Calculated properties

When tetragonal KRbIF<sub>2</sub> (I4/mmm, No. 139) is calculated with DFT (r2SCAN), the V/N is 26 Å^3/atom.

We ran r2SCAN+rVV10 on witherite (BaCO3) (Pnma) and found that its density is 4.40 g cm⁻³, its formation energy ΔE<sub>cp</sub> relative to the most competing phases is -390 meV/atom and its cohesion energy is 6.19 eV/atom. In experiments on BaCO3 (Pnma), the density is 4.3 g/cm³ (witherite).

We ran DFT (PBE) on hexagonal NdCsTe<sub>2</sub> (P6<sub>3</sub>/mmc, No. 194) and found that its density is 5.22 g cm⁻³ and its formation energy ΔE<sub>cp</sub> relative to the most competing phases is -76 meV/atom.

When tetragonal In<sub>2</sub>Au<sub>2</sub>Li<sub>3</sub>Na (P-4m2, No. 115) is calculated with DFT (r2SCAN), the heat of formation is -0.4 eV/atom.

When trigonal TaLi<sub>2</sub>N<sub>2</sub> (P-3m1, No. 164) is calculated with r2SCAN+rVV10, for the best-conducting or the mean polarisation, the threshold energy for interband transitions to give ε″ = 1 (most conductive or averaged polarisation) is 2.66 eV and the lowest plasmon energy for the most conductive or the average polarisation is 2.17 eV.

We ran vdW-DF on an orthorhombic MoW(010) slab (Cmmm, No. 65) (film 4.4 angstroms in thickness) and found that its electron work function is 4.2 eV.

We ran PET-OMAD-S (machine-learned potential) on hexagonal Ga<sub>2</sub>Y (P6/mmm, No. 191) (biaxial ε<sub>∥</sub> = -2.25%, (11-20) plane) (remark: without LO-TO splitting) and found that its ω<sub>max</sub>(Γ) is 287 cm-1.

We ran hybrid DFT (HSE06) on Cs2PdCl6 (I4/mmm) and found that its calculated minimum vertical gap between the valence and conduction bands is 1.90 eV.